| Crystal | Symmetry | Method | Result |
|---|---|---|---|
| TaVSbTe6 | P3 | r2SCAN+rVV10 | unit cell volume 2116 Å³; number of atoms in the cell 72; volume per atom 29.39 Å³ |
| Y2PdCuAl4 | Amm2, orthorhombic | PET-OMAD-S (machine-learned potential) | volume of the conventional unit cell (16 atoms) 289.9 Å³; volume per atom 18.12 Å³ |
| Cd2PCl | R3m, rhombohedral | PET-OMAD-S (machine-learned potential) | unit cell volume (hexagonal axes) 327.3 Å³; number of formula units Z 3 |
| MgHgTe2 | Pmn21 | HSE06 | volume of the conventional unit cell (8 atoms) 276.1 Å³ |